Task: estimate the r2SCAN result for zinc-blende GaN in F-43m.
Answer: specific heat at 300 K 0.421 J/(g K)

Q: What does r2SCAN give for P₂Te₂O₉ in Cc, monoclinic?
A: The specific heat at 300 K is 0.481 J/(g K).